Computed values

Co₂YSiB in No. 107 | r²SCAN | unit-cell volume (Z = 2): 128.6 Å³ | volume per atom: 12.86 Å³
omeiite (OsAs₂) | GGA-PBEsol | volume of the conventional unit cell (Z = 2): 101.2 Å³ | volume per atom: 16.87 Å³
RhSbS in No. 198 | r²SCAN | volume of the conventional unit cell: 223.9 Å³ | number of formula units Z: 4
Cu₂GeSe₂Te in No. 44 | PET-MAD-S 1.6 (machine-learned potential) | volume of the unit cell (12 atoms): 278.7 Å³ | volume per atom: 23.23 Å³
Al₄CoAs₄Se in No. 160 | r²SCAN | unit cell volume (hexagonal axes, 30 atoms): 680.3 Å³
ordered SrTi₀.₅Zr₀.₅O₃ in No. 123 | r²SCAN | volume of the unit cell (10 atoms): 131.5 Å³ | volume per atom: 13.15 Å³
Ag₄Pd₄Mg in No. 139 | GGA-PBEsol | unit cell volume (Z = 2): 280.5 Å³ | volume per atom: 15.58 Å³
MoNaAs₂ in No. 187 | r²SCAN+rVV10 | unit cell volume: 75.64 Å³ | number of formula units Z: 1 | volume per atom: 18.91 Å³
stannite ZnCu₂GeSe₄ | PET-OMat-S (machine-learned potential) | volume of the conventional unit cell (Z = 2): 360.7 Å³
Ga3NPAs in Imm2 | PET-OMAD-S (machine-learned potential) | cell volume: 210.6 Å³ | number of formula units Z: 2
TiHf₄S₆Se₄ in No. 156 | rVV10 | unit cell volume: 350.2 Å³ | number of formula units Z: 1 | volume per atom: 23.34 Å³
V₆SiGe in No. 187 | PET-OMAD-S (machine-learned potential) | volume of the unit cell: 103.4 Å³ | number of formula units Z: 1
HfNF in No. 129 | r²SCAN | unit cell volume: 79.14 Å³ | number of atoms in the cell: 6 | volume per atom: 13.19 Å³
SnTa₃C in No. 63 | r²SCAN | unit cell volume (20 atoms): 321.2 Å³
SnTiSrBaO₆ in No. 82 | rigid-ion Morse (force field) (remark: doubtful) | conventional cell volume (20 atoms): 261.6 Å³
rock-salt NaBr in No. 225 | SCAN | volume of the conventional unit cell: 208.3 Å³ | number of atoms in the cell: 8